Computed values

Rb2GeF4 (space group Cmcm, No. 63); r2SCAN; cell volume per atom: 21.3 Å^3/atom